Simulation summary

Formula & Symmetry & Theory & Remark & Result \\
\hline
zirconium(IV) selenide & P6_3mc & r²SCAN & signs depend on the cell's orientation & nonlinear optical coefficient d33 -29.6 pm/V; nonlinear optical coefficient d31 2.71 pm/V \\
Ge2OF4 & Cc & r²SCAN & signs depend on the cell's orientation & nonlinear optical coefficient d31 -1.01 pm/V; nonlinear optical coefficient d12 -0.71 pm/V; nonlinear optical coefficient d11 0.35 pm/V; nonlinear optical coefficient d33 0.33 pm/V; nonlinear optical coefficient d13 0.11 pm/V; nonlinear optical coefficient d32 0.10 pm/V \\
BiCuMo2O8 & P1 & r²SCAN & signs depend on the cell's orientation & nonlinear optical coefficient d14 5.81 pm/V; nonlinear optical coefficient d13 5.11 pm/V; nonlinear optical coefficient d23 -3.99 pm/V; nonlinear optical coefficient d33 -0.80 pm/V \\
SrAs2O4 & C2 & r²SCAN & signs depend on the cell's orientation & nonlinear optical coefficient d22 1.04 pm/V; nonlinear optical coefficient d16 -0.38 pm/V; nonlinear optical coefficient d14 -0.07 pm/V; nonlinear optical coefficient d23 -0.06 pm/V \\
SrCaMgP2 & Cmc21 & r²SCAN & signs depend on the cell's orientation & nonlinear optical coefficient d33 -11.5 pm/V; nonlinear optical coefficient d32 7.91 pm/V; nonlinear optical coefficient d31 -5.39 pm/V \\
Ag2Mo3Te3O16 & C2 & r²SCAN & signs depend on the cell's orientation & nonlinear optical coefficient d22 5.29 pm/V; nonlinear optical coefficient d16 4.70 pm/V; nonlinear optical coefficient d14 2.90 pm/V; nonlinear optical coefficient d23 1.23 pm/V \\
ZrTiO4 & P21212 & r²SCAN & signs depend on the cell's orientation & nonlinear optical coefficient d14 2.45 pm/V \\
Sr5(BO3)3Br & C222_1 & r²SCAN & signs depend on the cell's orientation & nonlinear optical coefficient d14 0.64 pm/V \\
Rb2Bi2(SeO3)3F2 & Cm & r²SCAN & signs depend on the cell's orientation & nonlinear optical coefficient d33 3.95 pm/V; nonlinear optical coefficient d11 -2.17 pm/V; nonlinear optical coefficient d12 2.02 pm/V; nonlinear optical coefficient d13 1.61 pm/V; nonlinear optical coefficient d32 -1.46 pm/V; nonlinear optical coefficient d31 -1.32 pm/V \\
SrZrGe2O7 & C2 & r²SCAN & signs depend on the cell's orientation & nonlinear optical coefficient d14 -1.06 pm/V; nonlinear optical coefficient d23 1.01 pm/V; nonlinear optical coefficient d22 -0.72 pm/V; nonlinear optical coefficient d16 -0.54 pm/V \\
lanthanum orthoniobate & Cmc2_1 & r²SCAN & signs depend on the cell's orientation & nonlinear optical coefficient d33 9.05 pm/V; nonlinear optical coefficient d31 5.09 pm/V; nonlinear optical coefficient d32 2.77 pm/V \\
AgMg2InSe4 & I-42m & r²SCAN & signs depend on the cell's orientation & nonlinear optical coefficient d14 -11.7 pm/V \\
WMo2S6 & P-6m2 & r²SCAN & signs depend on the cell's orientation & nonlinear optical coefficient d22 -6.67 pm/V \\
Zn3BeO4 & Pmn2_1 & r²SCAN & signs depend on the cell's orientation & nonlinear optical coefficient d33 5.55 pm/V; nonlinear optical coefficient d31 -2.58 pm/V; nonlinear optical coefficient d32 -2.55 pm/V \\
ordered Cd0.5Zn0.5Se0.5S0.5 & P3m1 & r²SCAN & signs depend on the cell's orientation & nonlinear optical coefficient d33 -20.4 pm/V; nonlinear optical coefficient d31 9.26 pm/V; nonlinear optical coefficient d22 -5.15 pm/V \\
ZnIn2Se3S & P1 & r²SCAN & signs depend on the cell's orientation & nonlinear optical coefficient d33 -1.41 pm/V; nonlinear optical coefficient d11 -0.85 pm/V; nonlinear optical coefficient d16 -0.48 pm/V; nonlinear optical coefficient d22 0.02 pm/V \\